Within r2SCAN+D3(BJ), carbon dioxide [Pbcn] is found to have a cell volume V of 171.2 Å³ and a number of atoms in the cell of 12.
Mg31Ru32AlP32 [Cm] was studied in r2SCAN, where its volume of the unit cell equals 2792 Å³ and its number of formula units Z equals 2.
rhombohedral lanthanum oxide fluoride was studied in BLYP, where its unit cell volume (hexagonal axes, 18 atoms) equals 303.0 Å³.
Ga2Al [P4/mmm] was studied in PBEsol, where its unit cell volume (Z = 1) equals 53.20 Å³ and its volume per atom equals 17.73 Å³.
Within HSE03, MoRu2Ni [P4/mmm] is found to have a cell volume V of 52.14 Å³ and a number of atoms in the cell of 4.
Sc3AsTe [P21/m] was studied in PBEsol, where its volume of the conventional unit cell equals 218.3 Å³, its number of atoms in the cell equals 10 and its volume per atom equals 21.83 Å³.
Mo2Al [P-3m1] was studied in r2SCAN, where its cell volume equals 45.96 Å³ and its number of atoms in the cell equals 3.
Within r2SCAN+U, BaCo2F6 [Fm-3m] is found to have a unit cell volume of 531.0 Å³ and a number of atoms in the cell of 36.
CaYNiF7 [P21/m] was studied in r2SCAN+U, where its cell volume V (Z = 4) equals 522.4 Å³ and its volume per atom equals 13.06 Å³.
magnesium titanium trioxide [P4mm] was studied in rev-vdW-DF2, where its unit cell volume equals 62.30 Å³ and its number of atoms in the cell equals 5.
Ga5AlAs4Sb2 [Pmm2] was studied in LDA, where its volume of the unit cell equals 288.2 Å³ and its number of atoms in the cell equals 12.
Within r2SCAN, Sc2Ti2Ir3 [R-3m] is found to have a cell volume (hexagonal axes) of 368.3 Å³ and a number of atoms in the cell of 21.
Within r2SCAN, CoPt12Ga3 [P4/mmm] is found to have a unit cell volume of 237.3 Å³ and a number of formula units Z of 1.
YAlB2O6 [P212121] was studied in r2SCAN+U, where its cell volume (Z = 4) equals 360.8 Å³ and its volume per atom equals 9.020 Å³.
LaZnSi [P-6m2] was studied in PBEsol, where its unit cell volume equals 65.33 Å³ and its number of formula units Z equals 1.
Fe7InN2 [Fm-3m] was studied in BEEF-vdW, where its unit cell volume (40 atoms) equals 462.7 Å³ and its volume per atom equals 11.57 Å³.
Within r2SCAN+D3(BJ), silicon monophosphide [R-3m] is found to have a volume of the conventional unit cell (hexagonal axes) of 243.0 Å³ and a number of atoms in the cell of 12.
Ga4N3P [Cm] was studied in r2SCAN, where its unit cell volume equals 214.9 Å³ and its number of atoms in the cell equals 16.
Within PBEsol, ordered Mg0.2Hg0.8S0.4Se0.6 [R3m] is found to have a unit cell volume (hexagonal axes, 30 atoms) of 809.2 Å³.
Within PBE, LiFe2CuO6 [R32] (remark: not the ground state) is found to have a cell volume (hexagonal axes, 30 atoms) of 275.1 Å³.
Hf2W3N5 [R-3m] was studied in MACE-MPA-0 (machine-learned potential), where its cell volume V (hexagonal axes, 30 atoms) equals 327.7 Å³ and its volume per atom equals 10.92 Å³.
SiO2 [P6322] was studied in non-SCC DFTB (tight binding), where its unit cell volume (12 atoms) equals 176.8 Å³ and its volume per atom equals 14.73 Å³.
Within MS-B86bl, ordered Sr0.5Ca0.5GeTe0.5S1.5 [Pm] is found to have a conventional cell volume (8 atoms) of 217.4 Å³.
TaPtIn [F-43m] was studied in MS2, where its unit cell volume equals 236.5 Å³ and its number of atoms in the cell equals 12.
Within r2SCAN, cobalt(IV) oxide [I4/m] is found to have a volume of the conventional unit cell (24 atoms) of 248.4 Å³.
Within r2SCANh, Mg2HgP2 [R-3m] is found to have a unit-cell volume (hexagonal axes, 15 atoms) of 387.6 Å³.
Within PBE, ordered Al0.75Ga0.25P [P-43m] is found to have a unit cell volume of 166.9 Å³, a number of atoms in the cell of 8 and a volume per atom of 20.86 Å³.
Within PBEsol, digallium tetrachloride [Pnna] is found to have a unit cell volume of 636.1 Å³, a number of atoms in the cell of 24 and a volume per atom of 26.50 Å³.
Sr2VO4F [C2/c] was studied in r2SCAN, where its unit-cell volume equals 1020 Å³ and its number of formula units Z equals 8.
Ti2NP [P63/mmc] was studied in HSE06, where its volume of the conventional unit cell (Z = 2) equals 95.18 Å³.
copper monoiodide [P42/m] was studied in r2SCAN, where its unit cell volume (8 atoms) equals 243.4 Å³.
Zr2MnRh [P4/mmm] was studied in HSE06, where its unit cell volume (4 atoms) equals 66.74 Å³.